Calculated properties

## monoclinic ordered BePbP₁.₅Sb₀.₅ (space group C2, no. 5)
PBEsol results
remark: without LO-TO splitting
highest zone-center phonon frequency: 585 cm-1

## monoclinic CsNbS₅ (space group P2₁/c, no. 14)
r2SCANh results
remark: without LO-TO splitting
highest zone-center phonon frequency: 540 cm-1

## triclinic C₃₀H₂₀OTe (space group P1̄, no. 2)
r2SCAN+D3(BJ) results
remark: without LO-TO splitting
highest zone-center phonon frequency: 3248 cm-1

## Cu2In (space group Cmcm)
HSE06 results
remark: without LO-TO splitting
highest zone-center phonon frequency: 202 cm-1

## trigonal Ni₂Ga₂Al (space group P3̄m1, no. 164), under biaxial strain of -1% in the (0001) plane
HSE06 results
remark: without LO-TO splitting
highest zone-center phonon frequency: 368 cm-1

## MgAuZn2Se4 (space group I-42m), +2.4% biaxial strain in the (001) plane, other dimensions held
HSE06 results
remark: without LO-TO splitting
highest zone-center phonon frequency: 247 cm-1

## triclinic K₃Pb₂Cl₈ (space group P1̄, no. 2)
r2SCAN+rVV10 results
remark: without LO-TO splitting
highest zone-center phonon frequency: 209 cm-1

## tetragonal Sr₂Cr₃As₂O₂ (space group I4̄m2, no. 119), at p = 4 GPa
MACE-MPA-0 (machine-learned potential) results
remark: without LO-TO splitting
highest zone-center phonon frequency: 508 cm-1

## RuO2 (space group P42/mnm), +3% biaxial strain in the (110) plane
LDA results
remark: without LO-TO splitting
highest zone-center phonon frequency: 722 cm-1
measured: unstrained RuO2 (rutile, P42/mnm): highest zone-centre phonon 716 cm⁻¹ (single crystal, B2g, highest of Raman-active modes only, Raman scattering)

## TiFeRhGa (space group F-43m)
r2SCAN results
remark: without LO-TO splitting
highest zone-center phonon frequency: 259 cm-1

## cubic WMnMoAl (space group F4̄3m, no. 216)
MACE-MPA-0 (machine-learned potential) results
remark: without LO-TO splitting
highest zone-center phonon frequency: 317 cm-1

## hexagonal ScBr₂I (space group P6₃/mmc, no. 194), lattice parameters set to TlBr₂I values
r2SCAN results
remark: without LO-TO splitting
highest zone-center phonon frequency: 151 cm-1

## BaSr2NiO4 (space group C2/c), at 2.5 GPa
MACE-MPA-0+D3(BJ) (machine-learned potential) results
remark: without LO-TO splitting
highest zone-center phonon frequency: 540 cm-1

## Rb2Ga2SeTe3 (space group C2)
SevenNet-l3i5 (machine-learned potential) results
remark: without LO-TO splitting
highest zone-center phonon frequency: 217 cm-1

## tetragonal Au₂AgSn₃In₂ (space group P4̄m2, no. 115)
SevenNet-l3i5 (machine-learned potential) results
remark: without LO-TO splitting
highest zone-center phonon frequency: 107 cm-1

## monoclinic SrOBr (space group C2/m, no. 12), at p = 1.5 GPa
PET-MAD-S 1.6+D3(BJ) (machine-learned potential) results
remark: without LO-TO splitting
highest zone-center phonon frequency: 877 cm-1